r2SCAN predicts that MgAg2Zn10 (space group Fmmm) has a real part of the dielectric constant at a wavelength of 633 nm of -27 and an Im(ε) at 633 nm of 24.

r²SCAN with spin–orbit coupling gives NaUVO6 (space group P21/c) a valence-band spin splitting of 0.00 meV, a valence-band linear Rashba/Dresselhaus spin-splitting coefficient of 0.00 eV Å, a CB spin splitting of 0.00 meV and a SOC-induced spin-splitting parameter α (conduction band) of 0.00 eV Å.

r2SCAN gives Nb2Fe3Si (space group P63/mmc) a D(EF) of 0.94 per eV per atom.

the free ion's multiplets gives Sm2Ir2Al (space group Immm) a theoretical free-ion effective moment per f ion at 300 K of 1.6 μ_B.